Computed values

Ge₃Si₃N₈ (C2, monoclinic)
functional: PET-MAD-S 1.6 (machine-learned potential)
cell volume: 289.6 Å³
number of formula units Z: 2